Computed values

| formula | space group | functional | result |
|---|---|---|---|
| monoclinic strontium monocarbide | C2/m | r2SCAN+rVV10 | C46 2.5 GPa |
| orthorhombic RhNi2Co | Ama2 | r2SCAN | C44 87.8 GPa; C55 77.5 GPa; C66 63.1 GPa |
| CaAl2F8 | C2/c | r2SCAN | C44 34.0 GPa; C55 36.7 GPa; C66 27.4 GPa; C15 -40.4 GPa; C25 -10.6 GPa; C35 -31.8 GPa |
| orthorhombic Mg4La3Ca | Pmmm | r2SCAN | C44 10.2 GPa; C55 33.8 GPa; C66 33.9 GPa |
| triclinic C24H18Cl4Mn2N12 | P-1 | r2SCAN+rVV10 | C44 7.2 GPa; C55 7.0 GPa; C66 2.4 GPa; C14 2.5 GPa; C15 1.1 GPa; C16 -0.5 GPa |
| tetragonal MoZn2MgN4 | I-42m | r2SCAN | C11 215 GPa; C12 120 GPa; C13 123 GPa; C33 191 GPa; C44 86.1 GPa; C66 89.3 GPa |
| orthorhombic Pd3RhSi2 | Pmc21 | r2SCAN | C44 29.5 GPa; C55 113 GPa; C66 66.0 GPa |
| monoclinic MgCaSr3 | C2/m | r2SCAN | C44 15.9 GPa; C55 10.6 GPa; C66 12.8 GPa; C15 -4.3 GPa; C25 -2.3 GPa; C35 5.7 GPa |